First-principles data

Rb3MgH5 (space group I4/mcm)
functional: r2SCAN
energy above hull (E_hull): 15 meV atom⁻¹
energy of cohesion: 2.03 eV atom⁻¹
density: 2.48 g/cm^3

LiBC4O8 (space group Pnma)
functional: r2SCAN
modulus of the boron nuclear quadrupole coupling e²Qq/h: 0.506 MHz
position of the highest-frequency peak in the boron NQR spectrum: 0.277 MHz